DFT results

We ran PBEsol on ZrPtSi₂ (Pmc2₁) and found that its cell volume V (8 atoms) is 129.6 Å³. When In3As2Sb (Cm) is calculated with MACE-MPA-0 (machine-learned potential), the cell volume V is 382.5 Å³ and the number of formula units Z is 2. When NbVO4F2 (P1) is calculated with r²SCAN+rVV10, the cell volume V (24 atoms) is 301.9 Å³. When CePt₂Al₂ (P4/nmm) is calculated with r2SCAN, the cell volume V (10 atoms) is 190.3 Å³. When antifluorite Mg₂Ge is calculated with r2SCAN, the cell volume V (Z = 4) is 258.1 Å³. We ran SevenNet-0 (machine-learned potential) on PbZn2O3 (Immm) and found that its cell volume V (Z = 2) is 158.4 Å³. When BaSrZrTiO₆ (P4₂/mmc) is calculated with PBEsol, the cell volume V is 263.7 Å³ and the number of formula units Z is 2. We ran vdW-DF-cx on NaYbP₂S₆ (P-1) and found that its cell volume V is 434.4 Å³, its number of formula units Z is 2 and its volume per atom is 21.72 Å³.